compound	symmetry	theory	remark	result
monoclinic BeCuGaS$_3$	#9	PBEsol	-	volume of the unit cell (24 atoms) 403.5 Å³
hexagonal LaZnSi	#187	revTPSS	-	volume of the unit cell (3 atoms) 65.30 Å³
CdHgO2	I-42d	PBEsol	-	volume of the unit cell (16 atoms) 272.2 Å³
tetragonal SnZn$_2$PSb	#99	PET-OMat-S (machine-learned potential)	-	volume of the unit cell (Z = 1) 125.4 Å³
KH2I	Pmmn	r2SCAN+D3(BJ)	doubtful	volume of the unit cell 222.9 Å³; number of atoms in the cell 8
tetragonal MgAl$_2$Te$_4$	#82	r2SCAN	-	volume of the unit cell (Z = 2) 460.7 Å³
B20 RuGe	-	PBE	-	volume of the unit cell 116.8 Å³; number of formula units Z 4; volume per atom 14.60 Å³
monoclinic La$_3$ZnAl$_3$	#12	r2SCAN	-	volume of the unit cell 748.7 Å³; number of formula units Z 4
rhombohedral CuVN$_2$	#166	BLYP	-	volume of the unit cell (hexagonal axes) 118.4 Å³; number of formula units Z 3
trigonal TlCdAsCl$_6$	#149	LDA	-	volume of the unit cell 244.9 Å³; number of formula units Z 1; volume per atom 27.21 Å³
orthorhombic PuPd	#62	PBEsol	-	volume of the unit cell (Z = 4) 173.7 Å³
cubic Fe$_5$Al$_3$	#229	MACE-MPA-0 (machine-learned potential)	-	volume of the unit cell (Z = 2) 189.6 Å³
hexagonal NdPt$_3$Al$_2$	#191	r2SCAN	-	volume of the unit cell 106.8 Å³; number of atoms in the cell 6; volume per atom 17.80 Å³
monoclinic LiY$_2$RuO$_6$	#14	PBEsol	-	volume of the unit cell 221.1 Å³; number of formula units Z 2
BaAgGa6	P4/mmm	vdW-DF3-opt2	-	volume of the unit cell 169.1 Å³; number of atoms in the cell 8; volume per atom 21.13 Å³
monoclinic SiPN$_3$	#4	r2SCAN	-	volume of the unit cell 111.8 Å³; number of atoms in the cell 10